At the r²SCAN+SOC level, positive charge carriers (holes) in monoclinic YPO4 [P2_1/c, no. 14] (remark: The holes are so heavy that they may hop rather than move in bands, which the calculation assumes) shows a largest ratio of power factor to scattering time at 300 K of 10 ×10¹⁰ W/(m K² s), a largest ratio of power factor to scattering time at 600 K of 14 ×10¹⁰ W/(m K² s) and a largest ratio of power factor to scattering time at 900 K of 14 ×10¹⁰ W/(m K² s).